Simulation summary

NbFeIrPt (I-4m2) by DFT-r2SCAN -> interband part of Im ε(ω) at a photon energy of 3 eV 26, interband part of Im ε(ω) at a photon energy of 5 eV 9.6
Mg14ZnAl (P4/mmm) by DFT-r2SCAN -> interband part of Im ε(ω) at a photon energy of 0.5 eV 123, interband part of Im ε(ω) at a photon energy of 0.75 eV 87, interband part of Im ε(ω) at a photon energy of 1 eV 52, interband part of Im ε(ω) at a photon energy of 1.25 eV 43, interband part of Im ε(ω) at a photon energy of 1.5 eV 21, interband part of Im ε(ω) at a photon energy of 2 eV 9.1
YVGe3 (P63/mmc) by DFT-r2SCAN -> interband part of Im ε(ω) at a photon energy of 3 eV 26, interband part of Im ε(ω) at a photon energy of 5 eV 11
YScPdAg (F-43m) by DFT-r2SCAN -> interband part of Im ε(ω) at a photon energy of 0.5 eV 36, interband part of Im ε(ω) at a photon energy of 0.75 eV 18, interband part of Im ε(ω) at a photon energy of 1 eV 11, interband part of Im ε(ω) at a photon energy of 1.25 eV 6.7, interband part of Im ε(ω) at a photon energy of 1.5 eV 8.3, interband part of Im ε(ω) at a photon energy of 2 eV 8.0
TmZn (Pm-3m) by DFT-r2SCAN -> interband part of Im ε(ω) at a photon energy of 0.5 eV 7.1, interband part of Im ε(ω) at a photon energy of 0.75 eV 9.2, interband part of Im ε(ω) at a photon energy of 1 eV 11, interband part of Im ε(ω) at a photon energy of 1.25 eV 19, interband part of Im ε(ω) at a photon energy of 1.5 eV 19, interband part of Im ε(ω) at a photon energy of 2 eV 18
Mg5Au3Sn (P63/mcm) by DFT-r2SCAN -> interband part of Im ε(ω) at a photon energy of 0.5 eV 188, interband part of Im ε(ω) at a photon energy of 0.75 eV 103, interband part of Im ε(ω) at a photon energy of 1 eV 59, interband part of Im ε(ω) at a photon energy of 1.25 eV 38, interband part of Im ε(ω) at a photon energy of 1.5 eV 31, interband part of Im ε(ω) at a photon energy of 2 eV 14
HfGa2Al (I-4m2) by DFT-r2SCAN -> interband part of Im ε(ω) at a photon energy of 3 eV 32, interband part of Im ε(ω) at a photon energy of 5 eV 11
Sc3Au2In (P-3m1) by DFT-r2SCAN -> interband part of Im ε(ω) at a photon energy of 3 eV 10, interband part of Im ε(ω) at a photon energy of 5 eV 7.6
Zr3IrGa3 (Cmcm) by DFT-r2SCAN -> interband part of Im ε(ω) at a photon energy of 3 eV 12, interband part of Im ε(ω) at a photon energy of 5 eV 8.8
AgIrBr6 (C2/m) by r2SCAN+rVV10 -> interband part of Im ε(ω) at a photon energy of 3 eV 2.1, interband part of Im ε(ω) at a photon energy of 5 eV 3.2
Nb (Im-3m) by DFT-r2SCAN -> interband part of Im ε(ω) at a photon energy of 3 eV 19, interband part of Im ε(ω) at a photon energy of 5 eV 21
Ca4Pd2Ag3 (P-3m1) by DFT-r2SCAN -> interband part of Im ε(ω) at a photon energy of 0.5 eV 67, interband part of Im ε(ω) at a photon energy of 0.75 eV 35, interband part of Im ε(ω) at a photon energy of 1 eV 25, interband part of Im ε(ω) at a photon energy of 1.25 eV 25, interband part of Im ε(ω) at a photon energy of 1.5 eV 21, interband part of Im ε(ω) at a photon energy of 2 eV 9.7